Simulation summary

Q: What does MACE-MPA-0 (machine-learned potential) give for tetragonal Ba2GaO3Br (#129)?
A: The volume of the conventional unit cell is 291.5 Å³ and the number of atoms in the cell is 14.

Task: estimate the rev-vdW-DF2 result for cubic Mg2LaAg (#216).
Answer: unit cell volume (16 atoms) 400.1 Å³ and volume per atom 25.01 Å³

Task: estimate the PET-OMat-S (machine-learned potential) result for hexagonal Mg2Cu (#180).
Answer: unit cell volume 324.3 Å³ and number of atoms in the cell 18

Task: estimate the DFT-PBE result for monoclinic Mn5Ir7B3 (#10).
Answer: unit cell volume 379.8 Å³ and number of atoms in the cell 30

Task: estimate the DFT-r2SCAN result for orthorhombic MoCoB (#62).
Answer: volume of the conventional unit cell 120.7 Å³ and number of atoms in the cell 12

Task: estimate the DFT-r2SCAN result for V8Zn2C3N3 (P-3m1).
Answer: unit cell volume (Z = 1) 165.9 Å³

Q: What does DFT-r2SCAN give for Ni6GeSb (Pmm2)?
A: The unit-cell volume is 94.32 Å³, the number of atoms in the cell is 8 and the volume per atom is 11.79 Å³.

Task: estimate the DFT-PBE result for W2MoS6O3 (Cmmm).
Answer: unit cell volume 552.8 Å³, number of formula units Z 2 and volume per atom 23.03 Å³

Q: What does MACE-MPA-0 (machine-learned potential) give for tetragonal Nd2MnIr4As3 (#115)?
A: The conventional cell volume (Z = 1) is 182.9 Å³ and the volume per atom is 18.29 Å³.

Task: estimate the DFT-PBE result for IrBe2Al (Fm-3m).
Answer: cell volume 177.9 Å³ and number of formula units Z 4

Task: estimate the DFT-PBEsol result for SnSi2Ge3 (Cc).
Answer: unit cell volume 565.9 Å³ and number of formula units Z 4

Task: estimate the DFT-PBE result for monoclinic CuInW2O8 (#3).
Answer: unit cell volume 144.6 Å³ and number of formula units Z 1

Task: estimate the DFT-PBEsol result for trigonal TaHf2C3 (#164).
Answer: volume of the conventional unit cell (Z = 1) 70.46 Å³

Q: What does PET-OMat-S+D3(BJ) (machine-learned potential) give for triclinic C12H12Cl4N2Pd (#2)?
A: The cell volume is 352.1 Å³ and the number of atoms in the cell is 31.

Q: What does RPBE give for AlB2-type NbB2 (#191)?
A: The cell volume is 28.22 Å³ and the number of atoms in the cell is 3.

Task: estimate the revPBE+D3(BJ) result for monoclinic Ca5CdO6 (#10).
Answer: cell volume V 164.8 Å³ and number of formula units Z 1

Task: estimate the DFT-r2SCAN result for RaBiO2(BO3) (P-62c).
Answer: cell volume 236.6 Å³ and number of formula units Z 2

Task: estimate the DFT-PBE result for rhombohedral LaSbRu2O6 (#146).
Answer: cell volume V (hexagonal axes, Z = 3) 372.5 Å³

Q: What does DFT-r2SCAN give for HgSe (Cmc21)?
A: The unit-cell volume is 236.7 Å³ and the number of atoms in the cell is 8.

Q: What does DFT-r2SCAN give for trigonal Ti2ZrO6 (#164)?
A: The unit cell volume is 88.56 Å³ and the number of formula units Z is 1.

Task: estimate the DFT-r2SCAN result for orthorhombic Y2CrN3 (#71).
Answer: unit cell volume (12 atoms) 155.4 Å³

Q: What does DFT-PBEsol give for rhombohedral In7P5Sb2 (#160)?
A: The volume of the conventional unit cell (hexagonal axes, Z = 3) is 1171 Å³ and the volume per atom is 27.89 Å³.

Task: estimate the r2SCAN+rVV10 result for NaLiAl3SbTe4 (P1).
Answer: conventional cell volume (10 atoms) 311.2 Å³

Task: estimate the r2SCAN+SOC result for tetragonal Ta3Au2 (#139).
Answer: cell volume 174.9 Å³, number of atoms in the cell 10 and volume per atom 17.49 Å³